orthorhombic MnFeO₂(OH)₂ (Fdd2, #43) by r2SCAN+U -> cell volume 534.4 Å³, number of atoms in the cell 64, volume per atom 8.350 Å³
rhombohedral Cd₂Hg₃S₃Se₂ (R3̄m, #166) by DFT (PBEsol) -> cell volume (hexagonal axes) 636.0 Å³, number of formula units Z 3
trigonal ruthenium germanide (Ru₃Ge₂) (P3̄m1, #164) by GAM -> cell volume (5 atoms) 75.59 Å³
hexagonal TiNbCAs (P6̄m2, #187) by DFT (r2SCAN) -> cell volume (Z = 2) 110.1 Å³, volume per atom 13.76 Å³
CuTa3S6 (P63/mcm) by r2SCAN+rVV10 -> cell volume (Z = 2) 350.4 Å³
MoAs (P-6m2) by MS0 -> cell volume (2 atoms) 31.67 Å³
monoclinic Sn₃PtSSe₇ (Cm, #8) by r2SCAN+rVV10 -> cell volume (Z = 2) 593.7 Å³
orthorhombic lanthanum yttrium aluminum oxide (LaYAl₂O₆) (Imm2, #44) by DFT (PBEsol) -> cell volume (20 atoms) 209.4 Å³, volume per atom 10.47 Å³
trigonal Zr₄Si₂CN (P3̄m1, #164) by HISS -> cell volume 124.2 Å³, number of formula units Z 1
trigonal CoNiCuGa₂ intermetallic (P3m1, #156) by HSE12s+SOC (remark: doubtful: the cell isn't fully relaxed) -> cell volume 70.03 Å³, number of formula units Z 1
monoclinic yttrium gallium scandium nitride (YGaSc₃N₅) (Cm, #8) by PET-MAD-S 1.6 (machine-learned potential) -> cell volume 236.3 Å³, number of atoms in the cell 20
cubic antiperovskite Mn₃ZnC by SevenNet-0 (machine-learned potential) -> cell volume (5 atoms) 58.20 Å³
triclinic MgHg₃SeTe₃ (P1, #1) by DFT (r2SCAN) -> cell volume 268.8 Å³, number of formula units Z 1
orthorhombic TiMnGa₂ intermetallic (Cmmm, #65) by PET-OMat-S (machine-learned potential) -> cell volume 238.2 Å³, number of formula units Z 4
tetragonal hafnium tin sulfide (HfSnS₄) (P4̄m2, #115) by DFT (PBEsol) -> cell volume (24 atoms) 543.0 Å³
monoclinic TaPt₂S₂Se₄ (Cm, #8) by r2SCAN+D3(BJ) -> cell volume (Z = 2) 372.3 Å³
dwornikite (H₂NiSO₅) by SevenNet-0 (machine-learned potential) -> cell volume 354.0 Å³, number of formula units Z 4, volume per atom 9.833 Å³
orthorhombic mercury antimonide (HgSb) (Pbca, #61) by PET-OMat-S (machine-learned potential) -> cell volume 511.2 Å³, number of atoms in the cell 16
LaNi4Si (Cmmm) by SevenNet-l3i5 (machine-learned potential) -> cell volume (12 atoms) 173.3 Å³
TiPtSi (F-43m) by AM05 -> cell volume (Z = 4) 198.5 Å³
β-Ge₃N₄ by hybrid DFT (HSE06) -> cell volume (14 atoms) 171.5 Å³, volume per atom 12.25 Å³
tetragonal lanthanum scandium tin nitride (La₂ScSnN) (P4/mmm, #123) by DFT (PBEsol) -> cell volume (Z = 1) 115.7 Å³
monoclinic sodium indium chromium oxide (Na₂InCrO₄) (C2/m, #12) by DFT (PBE) -> cell volume (16 atoms) 187.9 Å³
V4Re (I4/m) by DFT (r2SCAN) -> cell volume 134.8 Å³, number of atoms in the cell 10
cubic LuH₂ by DFT (PBEsol) -> cell volume (Z = 4) 121.9 Å³, volume per atom 10.16 Å³
Ag2MnSnS4 (I-42m) by N12 -> cell volume 306.6 Å³, number of atoms in the cell 16
monoclinic MoO2 (P21/c) by DFT (r2SCAN) -> cell volume (Z = 4) 131.4 Å³
hexagonal Al₅C₃N (P6₃mc, #186) by DFT (PBEsol) -> cell volume (Z = 2) 203.8 Å³, volume per atom 11.32 Å³
SrMgF4 (P4/mmm) by DFT (r2SCAN) -> cell volume 78.05 Å³, number of atoms in the cell 6
Ag2HgSiS2Se2 (Fmm2) by DFT (PBEsol) -> cell volume (Z = 4) 747.3 Å³
cubic niobium bismuth antimonide (Nb₆BiSb) (Pm3̄, #200) by PET-OMAD-S (machine-learned potential) -> cell volume 146.8 Å³, number of atoms in the cell 8
monoclinic ordered Sr₀.₅Ca₀.₅O₂ (C2/m, #12) by r2SCAN+D3(BJ) -> cell volume 161.9 Å³, number of atoms in the cell 12, volume per atom 13.49 Å³